Computed values

Eu₂Y₄FeCu (Pmc2₁, No. 26)
functional: PBE+U
unit cell volume: 462.9 Å³
number of formula units Z: 2
volume per atom: 28.93 Å³

SnSi₄Ge₅ (Imm2, No. 44)
functional: GFN1-xTB (tight binding)
unit cell volume: 478.1 Å³
number of formula units Z: 2

LaSeF (P63mc)
functional: DFT (r2SCAN)
volume of the conventional unit cell: 148.5 Å³
number of formula units Z: 2

Al₅Pt₄Mn (P4/mmm, No. 123)
functional: MACE-MPA-0 (machine-learned potential)
conventional cell volume: 142.4 Å³
number of atoms in the cell: 10